SevenNet-l3i5 (machine-learned potential) predicts that Sc4AuGa3 (P4/mmm) has a unit cell volume of 154.1 Å³ and a number of formula units Z of 1.
GGA-PBE gives Rb₃W₂Cl₉ (R3m, rhombohedral) a unit cell volume (hexagonal axes) of 1223 Å³, a number of formula units Z of 3 and a volume per atom of 29.11 Å³.